compound	symmetry	system	functional	RI at 589 nm (incl. excitons)	experimental value
orthorhombic-I ZrO2	Pbca	-	G0W0+BSE	2.275	ZrO2 (phase not stated): refractive index = 2.13
SiC (silicon carbide)	P3m1, #156	-	G0W0+BSE	2.654	SiC (wurtzite, P63mc): refractive index = 2.654
CaCoH6Li	F-43m, #216	-	G0W0+BSE	2.048	-
rock-salt SrSe	Fm-3m	-3.6% biaxial strain in the (001) plane	HSE06+BSE	2.526	unstrained SrSe (Fm-3m): refractive index = 2.22 (at 589 nm)
ordered Ga0.5Al0.5N	P-4m2, #115	-0.8% biaxial strain in the (001) plane	G0W0+BSE	2.277	-